Calculated properties

We ran DFT-r2SCAN on RbBaScWO$_{6}$ in F$\bar{4}$3m and found that its net moment per formula unit is 0.00 μB.
When TiN in P6$_{3}$/mmc is calculated with DFT-r2SCAN, the net moment per formula unit is 0.00 μB.